First-principles data

rubidium chromium chloride Rb2CrCl4 in I4/mmm by r2SCAN+rVV10 => unit cell volume 392.5 Å³, number of formula units Z 2
LaSnAlTiO6 in F-43m by PET-OMAD-S (machine-learned potential) => unit cell volume 453.4 Å³, number of atoms in the cell 40
Mn in I-43m by r2SCAN => volume of the unit cell 829.4 Å³, number of atoms in the cell 58, volume per atom 14.30 Å³
In3GaPAs3 in Amm2 by PBEsol => volume of the unit cell 417.1 Å³, number of formula units Z 2
Cs-Sr-Pb-Bi compound Cs2SrPbBi2 in P-4m2 by SevenNet-l3i5 (machine-learned potential) (remark: doubtful: it relaxed to a cell whose proportions differ from the given one's by over 8%) => unit-cell volume 290.1 Å³, number of atoms in the cell 6
K2GeF6 in Fm-3m by SevenNet-l3i5 (machine-learned potential) => conventional cell volume 587.7 Å³, number of formula units Z 4
thorium ruthenium silicide Th2RuSi3 in Imm2 by r2SCAN => unit cell volume (Z = 2) 247.0 Å³
Mg-In-Ga compound Mg3In3Ga2 in C2/m by r2SCAN => cell volume (Z = 2) 345.3 Å³
CsLa2PS2 in R-3m by r2SCAN+rVV10 => unit-cell volume (hexagonal axes) 1105 Å³, number of atoms in the cell 36
cobalt hafnium zirconium germanide Co4HfZrGe4 in Cmmm by r2SCAN => cell volume V (20 atoms) 285.3 Å³, volume per atom 14.26 Å³
cotunnite HfO2 by PET-MAD-S 1.6 (machine-learned potential) => unit cell volume (Z = 4) 119.0 Å³
scandium hafnium nitride ScHf5N4 in C2/m by PBEsol => volume of the conventional unit cell 271.3 Å³, number of formula units Z 2
Ac4Se3SBr4 in I-42m by PBEsol => cell volume 777.4 Å³, number of formula units Z 2
SrCaMn4P4 in Cmmm by HSE06 (remark: doubtful) => unit-cell volume 418.9 Å³, number of atoms in the cell 20
Fe-Ni-Zn compound FeNiZn in I4mm by r2SCAN => cell volume V (6 atoms) 70.74 Å³, volume per atom 11.79 Å³
Mg-Bi compound MgBi2 in P4/nmm by r2SCAN+rVV10 => conventional cell volume 183.5 Å³, number of formula units Z 2
Lu5Sn3 in P63/mcm by BEEF-vdW => cell volume V (Z = 2) 428.6 Å³
Er-V-Cr-Ga compound Er2V2Cr2Ga5 in Ibam by PBE => conventional cell volume 726.4 Å³, number of formula units Z 4
Ni-Zn-Pt compound Ni3ZnPt2 in C2/m by PBE => volume of the conventional unit cell 156.0 Å³, number of formula units Z 2
lutetium gold oxide LuAuO2 in R-3m by N12 => unit cell volume (hexagonal axes) 186.4 Å³, number of formula units Z 3
thenardite-type Ag2SO4 by SevenNet-l3i5 (machine-learned potential) => volume of the conventional unit cell (Z = 8) 814.5 Å³
hafnium vanadium oxide HfVO4 in Pmmm by MACE-MPA-0 (machine-learned potential) => unit cell volume (Z = 2) 139.7 Å³
cobalt rhodium sulfide CoRh2S4 in Fd-3m by PBEsol => cell volume (56 atoms) 861.7 Å³
Mo-Al compound Mo2Al in P-3m1 by r2SCAN => volume of the conventional unit cell 45.96 Å³, number of atoms in the cell 3